Computed values

crystal & symmetry & system & functional & remark & result & lab value \\
\hline
ZnAuLaGe$_{2}$ & I$\bar{4}$m2, tetragonal & - & r2SCAN & - & lightness (L*) 77; CIE a* 1; CIELAB b* -2; chroma (C*$_{ab}$) 2 & - \\
alpha-ThC$_{2}$ & - & - & r2SCAN & - & calculated density 9.05 g/cm3; energy above the convex hull of competing phases -77 meV/atom; cohesive energy E$_{c}$ 7.45 eV/atom; density of states at the Fermi level 0.34 per eV per atom & density = 8.96 g/cm³ (monoclinic), cohesive energy = 7.35 eV per atom (monoclinic, atomization energy from thermochemical data at 298 K) \\
Cd$_{2}$P$_{2}$O$_{7}$ & P$\bar{1}$, triclinic & holes & HSE06 with spin–orbit coupling & - & thermopower at 600 K for a doping level of 1e+18 cm⁻³ 748 uV/K; thermopower at 600 K for a doping level of 1e+19 cm⁻³ 549 uV/K; thermopower at 600 K for a doping level of 1e+20 cm⁻³ 352 uV/K; thermopower at 600 K for a doping level of 1e+21 cm⁻³ 166 uV/K & - \\
C$_{4}$F$_{12}$O$_{5}$Sb$_{2}$ & C2/c, monoclinic & under an applied pressure of 1 GPa & r2SCAN+D3(BJ) & - & lowest optical-branch frequency at the BZ center (negative for an imaginary mode) 35.10 cm^-1 & - \\
PtCo$_{3}$Zr$_{2}$ & R$\bar{3}$m, rhombohedral & - & r2SCAN & - & average interband ε₂ between 800 and 2500 nm 49 & - \\
Tl2SiS3 & P-1 & N on S's site, site 2i at 0.48 0.75 1.0, in the growth that favours it most & r2SCAN+rVV10 with HSE06 band edges & further charges may be stable & E$_{form}$ (E$_{F}$ at midgap) 1.51 eV & - \\
Sc4Cr2O9 & P-3c1 & - & r2SCAN+U & - & magnetic moment 0.00 μB per atom & - \\
ZnGe$_{2}$P$_{2}$ & P1, triclinic & - & r2SCAN+rVV10 & - & calculated density 4.45 g/cm3; energy above the convex hull of competing phases 17 meV/atom; cohesive energy E$_{c}$ 3.59 eV/atom & - \\
NbTlK$_{2}$O$_{4}$ & Fmm2, orthorhombic & - & r2SCAN shifted to the HSE06 gap & - & index of refraction along a at a wavelength of 589 nm 1.94; refractive index n$_{b}$ at 589 nm 1.88; refractive index n in the crystallographic c direction at λ = 589 nm 1.84 & - \\
P63mc InN(11-20) on Ibam Ba2ZnAs2(110) & - & - & r2SCAN+rVV10 & - & work of separation 0.915 J m⁻²; minimum distance across the interface d$_{min}$ 2.68 Å; interface dipole Δ 2.19 eV & - \\
Ge2ON2 & Cmc21 & O vacancy, in equilibrium with the phases into which the crystal would decompose & r2SCAN with HSE06 band edges & - & E$_{form}$ (E$_{F}$ at midgap) 0.69 eV & - \\
Pb$_{2}$Pd & I4/mcm, tetragonal & - & r2SCAN & - & shortest Pd–Pd bond length 2.95 Å; minimum palladium–lead bond distance d$_{min}$ 2.98 Å & - \\
Zr(C$_{2}$O$_{4}$)(OH)$_{2}$ & C2/c, monoclinic & at 300 kelvin & r2SCAN & - & isochoric volumetric heat capacity 2.27 MJ/(m³ K) & - \\
Co2FePd5 & I4/mmm & - & HSE06 & - & calculated bandgap 0.00 eV & - \\
La8Ir3PdTe4 & R-3m & - & r2SCAN+rVV10 & - & imaginary part of the dielectric constant due to interband transitions at 0.5 eV 9.1; imaginary part of the dielectric constant due to interband transitions at 0.75 eV 9.6; imaginary part of the dielectric constant due to interband transitions at 1 eV 9.2; imaginary part of the dielectric constant due to interband transitions at 1.25 eV 8.7; imaginary part of the dielectric constant due to interband transitions at 1.5 eV 6.3; imaginary part of the dielectric constant due to interband transitions at 2 eV 6.1 & - \\
Np$_{2}$NaCl$_{8}$ & C2/m, monoclinic & - & r2SCAN+U & - & average Bader charge of Na 0.90 e; average Bader charge of Np 2.27 e; average Bader charge of Cl -0.68 e & - \\